Simulation summary

We ran r2SCAN+rVV10 on CaLa2As2 [P4/mbm] and found that its C_abs/V of a small sphere in water (400–700 nm) is 11 μm²/μm³ and its C_abs/V of a small sphere in water (700–1350 nm) is 6.1 μm²/μm³.